First-principles data

DFT-r2SCAN predicts that the Mg-Cu-Ag compound Mg6CuAg (I4/mmm, #139) has an absorption of a small sphere in water (400 to 700 nm) of 6.7 μm²/μm³ and an absorption of a small sphere in water (700 to 1350 nm) of 2.1 μm²/μm³.
r²SCAN+rVV10 predicts that In3Te2 (indium telluride) (R-3m, #166) has a density of 6.58 g/cm³, an energy above competing phases of 41 meV/atom, a cohesive energy of 2.90 eV/atom and a states at Fermi level of 0.36 per eV per atom.
DFT-r2SCAN gives cubic antiperovskite Ca3SbN a highest phonon frequency of 476 cm-1, a highest longitudinal phonon frequency at gamma of 428 cm-1, a mean phonon frequency of 204 cm-1, a Debye temperature of the mean phonon frequency of 392 K, a widest phonon gap of 0 cm-1 and a zero point energy of 38.0 meV/atom.
DFT-r2SCAN gives Sr3BN3 (P4/mmm, #123) (at T = 600 K) a frequency below which heat is carried in 100 nm grains (50%) of 85 cm-1 and a frequency below which heat is carried in 100 nm grains (90%) of 274 cm-1.
DFT-r2SCAN predicts that the Sc-Mg-Fe compound Sc4Mg3Fe (P4/mmm, #123) has a volume of 21.7 Å³/atom.
HSE06+SOC gives hole carriers in Sr2(CN2)F2 (P-3m1, #164) (remark: The holes are so heavy that they may hop rather than move in bands, which the calculation assumes) a highest power factor over relaxation time (300 K) of 12 ×10¹⁰ W/(m K² s), a highest power factor over relaxation time (600 K) of 13 ×10¹⁰ W/(m K² s) and a highest power factor over relaxation time (900 K) of 12 ×10¹⁰ W/(m K² s).
DFT-r2SCAN gives the (1-10) surface of ordered W0.5Mo0.5O2 (P-1, #2) a work function of 4.97 eV.
DFT-r2SCAN gives the Ca-Ni-Pd-Sn compound Ca2NiPd3Sn4 (P-4m2, #115) an interband ε2 (3 eV) of 4.8 and an interband ε2 (5 eV) of 7.4.
DFT-r2SCAN gives Ga4GeSb2Se (I-42m, #121) a density of 5.31 g/cm³, an energy above competing phases of 27 meV/atom and a cohesive energy of 3.12 eV/atom.
r²SCAN+SOC gives n-type conduction in β-silver gallate (remark: The undoped crystal's own electrons and holes change the coefficient by 10 μV/K or more up to 10¹⁸ per cm³ at 600 K and up to 10¹⁹ at 900 K, and the second set's often at heavier doping and lower temperature too. Those values hang on the gap, and on giving electrons and holes the same relaxation time. r2SCAN usually makes a gap too narrow. HSE06 gives these bands a gap of 1.78 eV) a highest power factor over relaxation time (300 K) of 2.0 ×10¹⁰ W/(m K² s), a highest power factor over relaxation time (600 K) of 5.6 ×10¹⁰ W/(m K² s) and a highest power factor over relaxation time (900 K) of 10 ×10¹⁰ W/(m K² s).
r²SCAN+rVV10 gives amorphous Hf30.5Sc4.5Si2.2O43.9N18.8 (remark: a learned potential made the glass) a density of 8.823 g/cm³, a Young's modulus of 141.821 GPa, a mean coordination of the cations of 5.884, a mean bond length of 2.106 Å and a formation energy of -3.040 eV/atom.
r²SCAN+rVV10 gives In2O3 (diindium trioxide) (Pnma, #62) a magnetic moment of 0.00 μB/atom.
r²SCAN+rVV10 with HSE06 band edges predicts that a N substitutional on Te in Cd2ZnTe2Se (Cmc21, #36) (in the growth limit that most favours this defect) has a formation energy with Fermi level at valence band top (charge 0) of 3.37 eV and a formation energy with Fermi level at valence band top (charge -1) of 3.43 eV.
DFT-r2SCAN gives Rb2UO2Cl4·2H2O (P-1) (remark: without LO-TO splitting) a highest zone-center phonon of 3744 cm-1.
r²SCAN+rVV10 gives PrGdH2Br4 (P-6m2, #187) a hole mass (in the ab plane) of 2.3 m_e and a hole mass (along c) of 2.6 m_e.
DFT-r2SCAN predicts that YHfAs2 (yttrium hafnium arsenide) (R-3m, #166) has a bulk modulus of 106 GPa.